Simulation summary

Task: estimate the r2SCAN result for rhombohedral YCoRu2Ga4 [R-3m].
Answer: 4d orbital population per Y atom (occupied states) 2.0, centre of gravity of the occupied Y 4d states with respect to the Fermi energy -2.21 eV, 3d orbital population per Co atom (occupied states) 8.0, centre of gravity of the occupied Co 3d states with respect to the Fermi energy -1.66 eV, 4d orbital population per Ru atom (occupied states) 7.5 and centre of gravity of the occupied Ru 4d states with respect to the Fermi energy -2.18 eV

Task: estimate the r²SCAN+rVV10 result for triclinic C18H20N2NiO4 [P-1].
Answer: 2p orbital population per C atom (occupied states) 2.8, VBM-referenced center of mass of the occupied C 2p partial DOS -5.57 eV, 2p orbital population per O atom (occupied states) 4.5 and VBM-referenced center of mass of the occupied O 2p partial DOS -5.45 eV